The 193Ir Mössbauer spectrum of Mg2NiIr3Si4 (No. 115) was studied in r²SCAN, where its site-averaged isomer shift δIS (rel. to Ir metal) equals 1.19 mm/s.